When Fe5 Ni1 (P2/m, no. 10) is calculated with HSE06 hybrid DFT (remark: another spin order may be lower), the total spin moment is 15.77 μB/formula unit.
When Al1 Mg1 N1 O1 (Pca2_1, no. 29) is calculated with HSE06 hybrid DFT, the total spin moment is 0.00 μB/formula unit.
When Ni2 Pt1 Ti1 (P4/mmm, no. 123) is calculated with r2SCAN meta-GGA, the total spin moment is 0.00 μB/formula unit.
When KNpO2(NO3)3 (C2/c) is calculated with r2SCAN meta-GGA, the total spin moment is 1.00 μB/formula unit.
When I1 Sr1 Te2 (Cmcm, no. 63) is calculated with r2SCAN+rVV10, the total spin moment is 0.00 μB/formula unit.
When Ca1 Ge3 Li1 (P-3m1, no. 164) is calculated with r2SCAN meta-GGA, the total spin moment is 0.00 μB/formula unit.
When BaSrTa2O6 (P4/mmm) is calculated with r2SCAN meta-GGA, the total spin moment is 0.00 μB/formula unit.
When Sr2Mg7As6 (P2/m) is calculated with r2SCAN+rVV10, the total spin moment is 0.00 μB/formula unit.
When Ag3 Cu1 Dy1 Mg5 (P4mm, no. 99) is calculated with r2SCAN meta-GGA (remark: 4f moments left out), the total spin moment is 0.00 μB/formula unit.
When Cu1 N8 Nb1 Ti6 (Fm-3m, no. 225) is calculated with r2SCAN meta-GGA, the total spin moment is 0.00 μB/formula unit.
We ran r2SCAN meta-GGA on La1 Ni5 Si2 (Immm, no. 71) and found that its total spin moment is 0.00 μB/formula unit.
When MnP2O6 (manganese(II) metaphosphate) (Ibam, no. 72) is calculated with r2SCAN+rVV10, the total spin moment is 0.00 μB/formula unit.
When B1 Be2 F1 O3 (R-3c, no. 167) is calculated with r2SCAN meta-GGA, the total spin moment is 0.00 μB/formula unit.
We ran r2SCAN meta-GGA on Ce2 O7 Pa2 (Fd-3m, no. 227) and found that its total spin moment is 0.00 μB/formula unit.
When Ba3 O1 Zn1 (Pnma, no. 62) is calculated with r2SCAN meta-GGA, the total spin moment is 0.00 μB/formula unit.
We ran r2SCAN+rVV10 on Ir1 Pd8 Se15 (P1, no. 1) and found that its total spin moment is 0.00 μB/formula unit.